Calculations on a Pb substitutional on Tl in BSe3Tl3 [P21/m, monoclinic] (4f site at (0.27, 0.56, 0.67)) with hybrid DFT (HSE06) yield a transition level ε(+/0) measured from the VBM of 1.23 eV and a transition level ε(+/0) measured down from the CBM of 0.00 eV.
Calculations on Te vacancy in Ag2HgGeTe2Se2 [C2] with DD-RSH-CAM (remark: further charges may be stable) yield a transition level ε(2+/0) measured from the VBM of 0.28 eV and a transition level ε(2+/0) measured down from the CBM of 0.42 eV.
Calculations on a F substitutional on O in α-aluminum arsenate (Wyckoff position 6c at (0.11, 0.7, 0.28)) with hybrid DFT (HSE06) yield a transition level ε(+/0) measured from the VBM of 3.57 eV, a transition level ε(+/0) measured down from the CBM of 2.72 eV, a transition level ε(0/-) measured from the VBM of 3.76 eV and a transition level ε(0/-) measured down from the CBM of 2.52 eV.
With DD-RSH-CAM, we obtain for Te on the Zn site in ordered ZnTe0.5Se0.5 [P-4m2, tetragonal] (remark: further charges may be stable) a transition level ε(2+/+) measured from the VBM of 0.35 eV, a transition level ε(2+/+) measured down from the CBM of 2.09 eV, a transition level ε(+/0) measured from the VBM of 0.76 eV, a transition level ε(+/0) measured down from the CBM of 1.67 eV, a transition level ε(0/2-) measured from the VBM of 1.83 eV and a transition level ε(0/2-) measured down from the CBM of 0.60 eV.
Calculations on Fe on Zn's site in 8H-ZnS [P63mc] (site 2b at 1/3 2/3 0.12) with hybrid DFT (HSE06) yield a transition level ε(+/0) measured from the VBM of 0.60 eV, a transition level ε(+/0) measured down from the CBM of 2.78 eV, a transition level ε(0/-) measured from the VBM of 3.25 eV and a transition level ε(0/-) measured down from the CBM of 0.14 eV. Experimentally, ZnS (phase not stated) has a defect level above the valence band of 1.75 eV (for Fe, single donor (0/+)).
Calculations on F on O's site next to La on Zr's site in monoclinic ZrO2 [P21/c] with PBE0 (remark: at or just beyond a band edge in HSE06) yield a transition level ε(0/2-) measured from the VBM of 5.66 eV and a transition level ε(0/2-) measured down from the CBM of 0.31 eV.
Calculations on interstitial Ga in chalcopyrite silver gallium selenide with r2SCAN with HSE06 band edges (remark: further charges may be stable) yield a transition level ε(+/0) measured from the VBM of 1.39 eV and a transition level ε(+/0) measured down from the CBM of 0.01 eV.
Calculations on N on As's site in Ti2Rh2SbAs [Pm] (site 1a at 0.25 0 0.24) with r2SCAN with HSE06 band edges yield a transition level ε(3-/4-) measured from the VBM of 1.15 eV and a transition level ε(3-/4-) measured down from the CBM of 0.35 eV.
With hybrid DFT (HSE06), we obtain for a S substitutional on O in alpha-quartz germanium dioxide (remark: the host may rearrange around S_O(+2)) a transition level ε(2+/+) measured from the VBM of 1.25 eV and a transition level ε(2+/+) measured down from the CBM of 4.21 eV.
Calculations on Co on Cu's site in stannite Cu2CdGeSe4 [I-42m] with r2SCAN with HSE06 band edges (remark: further charges may be stable) yield a transition level ε(+/0) measured from the VBM of 0.79 eV and a transition level ε(+/0) measured down from the CBM of 0.06 eV.
With DFT (r2SCAN), we obtain for F in an interstitial position in bixbyite indium oxide [Ia-3, cubic] (remark: F_i can rearrange into a lower defect) a transition level ε(0/-) measured from the VBM of 0.29 eV.
Calculations on a Cu substitutional on Zn in Li2Se4SnZn [Pc, monoclinic] with r2SCAN with HSE06 band edges yield a transition level ε(+/0) measured from the VBM of 0.21 eV, a transition level ε(+/0) measured down from the CBM of 2.37 eV, a transition level ε(0/-) measured from the VBM of 1.14 eV and a transition level ε(0/-) measured down from the CBM of 1.44 eV.
Calculations on Nb vacancy in tetragonal YNbO4 [I41/a] with hybrid DFT (HSE06) yield a transition level ε(2+/+) measured from the VBM of 1.16 eV, a transition level ε(2+/+) measured down from the CBM of 4.29 eV, a transition level ε(+/0) measured from the VBM of 2.05 eV, a transition level ε(+/0) measured down from the CBM of 3.40 eV, a transition level ε(0/-) measured from the VBM of 2.20 eV and a transition level ε(0/-) measured down from the CBM of 3.26 eV.
Calculations on the complex formed by an Al monovacancy and a N substitutional on O in theta-alumina [C2/m, monoclinic] with PBE0 (remark: N_O–v_Al(-3) may not be converged; N_O–v_Al(-4) may not be converged; N_O–v_Al can rearrange into a lower defect) yield a transition level ε(3-/4-) measured from the VBM of 4.35 eV.
Calculations on an Y monovacancy in CaS4Y2 [Pnma, orthorhombic] (Wyckoff position 4c at (0.39, 0.25, 0.92)) with r2SCAN with HSE06 band edges (remark: further charges may be stable) yield a transition level ε(3+/2+) measured from the VBM of 0.16 eV, a transition level ε(3+/2+) measured down from the CBM of 2.31 eV, a transition level ε(2+/+) measured from the VBM of 0.34 eV, a transition level ε(2+/+) measured down from the CBM of 2.13 eV, a transition level ε(+/-) measured from the VBM of 0.96 eV and a transition level ε(+/-) measured down from the CBM of 1.51 eV.
With hybrid DFT (HSE06), we obtain for a F substitutional on S in lisiguangite (BiCuPtS3) (4a site at (0.24, 0.13, 0.91)) a transition level ε(+/-) measured from the VBM of 0.89 eV and a transition level ε(+/-) measured down from the CBM of 0.39 eV.
Calculations on Cl on O's site in CaO2 [C2/c] with r2SCAN with HSE06 band edges yield a transition level ε(+/0) measured from the VBM of 1.27 eV, a transition level ε(+/0) measured down from the CBM of 3.90 eV, a transition level ε(0/-) measured from the VBM of 1.82 eV and a transition level ε(0/-) measured down from the CBM of 3.35 eV.
Calculations on a Se monovacancy in AgGaSeTe [Cc, monoclinic] with DD-RSH-CAM yield a transition level ε(2+/0) measured from the VBM of 0.47 eV, a transition level ε(2+/0) measured down from the CBM of 1.17 eV, a transition level ε(0/-) measured from the VBM of 0.90 eV, a transition level ε(0/-) measured down from the CBM of 0.74 eV, a transition level ε(-/2-) measured from the VBM of 1.32 eV and a transition level ε(-/2-) measured down from the CBM of 0.32 eV.
With hybrid DFT (HSE06), we obtain for an Y substitutional on Hf in Al2HfO5 glass (arithmetic mean over sites) (remark: this method failed its lab check; a learned potential made the glass) a transition level ε(0/-) measured from the VBM of 0.97 eV and a transition level ε(0/-) measured down from the CBM of 4.77 eV.
Calculations on Sn vacancy in Ag2ZnSnS4 [I-4] with hybrid DFT (HSE06) yield a transition level ε(-/2-) measured from the VBM of 1.12 eV and a transition level ε(-/2-) measured down from the CBM of 0.51 eV.
With DD-RSH-CAM, we obtain for interstitial O in Ca3(BO3)2 [R-3c] a transition level ε(+/0) measured from the VBM of 1.90 eV, a transition level ε(+/0) measured down from the CBM of 6.89 eV, a transition level ε(0/-) measured from the VBM of 4.34 eV, a transition level ε(0/-) measured down from the CBM of 4.45 eV, a transition level ε(-/2-) measured from the VBM of 4.57 eV and a transition level ε(-/2-) measured down from the CBM of 4.22 eV.
Calculations on O vacancy in BaHf2O5 [C2/m] (site 4i at 0.3 0 0.62) with r2SCAN with HSE06 band edges (remark: further charges may be stable) yield a transition level ε(2+/+) measured from the VBM of 3.46 eV, a transition level ε(2+/+) measured down from the CBM of 1.65 eV, a transition level ε(+/0) measured from the VBM of 4.37 eV and a transition level ε(+/0) measured down from the CBM of 0.74 eV.
With hybrid DFT (HSE06), we obtain for Zn in an interstitial position in 3C-silicon carbide (remark: further charges may be stable) a transition level ε(2+/+) measured from the VBM of 2.06 eV, a transition level ε(2+/+) measured down from the CBM of 0.17 eV and a transition level ε(+/0) measured down from the CBM of 0.04 eV.
Calculations on a N substitutional on Se in CdInPSe [R3m, rhombohedral] with r2SCAN+rVV10 with HSE06 band edges yield a transition level ε(0/-) measured from the VBM of 0.05 eV and a transition level ε(0/-) measured down from the CBM of 1.31 eV.